{"formula": "Ni₃Fe", "sg": "Fm3̄m", "xc": "DFT-PBE", "remark": "another spin order may be lower", "total magnetic moment [μB/formula unit]": 4.46}
{"formula": "RbPb₂F₅", "sg": "I4/mcm", "xc": "r2SCAN+rVV10", "total magnetic moment [μB/formula unit]": 0.00}
{"formula": "NaAlTe₂", "sg": "C2/c", "xc": "r2SCAN+rVV10", "total magnetic moment [μB/formula unit]": 0.00}
{"formula": "Rb₂VBr₄I₂", "sg": "C2/m", "xc": "mTASK", "remark": "another spin order may be lower", "total magnetic moment [μB/formula unit]": 1.00}
{"formula": "Ti₂VH₇", "sg": "Cmcm", "xc": "DFT-r2SCAN", "total magnetic moment [μB/formula unit]": 0.78}
{"formula": "Li2BeB2O5", "sg": "C2", "xc": "DFT-HSE06", "total magnetic moment [μB/formula unit]": 0.00}
{"formula": "BaCa₂MgNi", "sg": "P4/mmm", "xc": "DFT-r2SCAN", "total magnetic moment [μB/formula unit]": 0.74}
{"formula": "Y₅CoSb₃", "sg": "P6₃/mcm", "xc": "DFT-PBE", "total magnetic moment [μB/formula unit]": 0.16}
{"formula": "BaLaTi₂O₆", "sg": "P4/mmm", "xc": "DFT-r2SCAN", "remark": "the magnetic order is undecided", "total magnetic moment [μB/formula unit]": 0.21}
{"formula": "NbMn2Al", "sg": "Fm-3m", "xc": "DFT-r2SCAN", "total magnetic moment [μB/formula unit]": 4.10}
{"formula": "SrCa₃Mn₈O₁₆", "sg": "P1", "xc": "r2SCAN+U", "total magnetic moment [μB/formula unit]": 0.00}
{"formula": "MgPd₁₄Sb", "sg": "P4/mmm", "xc": "DFT-r2SCAN", "total magnetic moment [μB/formula unit]": 0.00}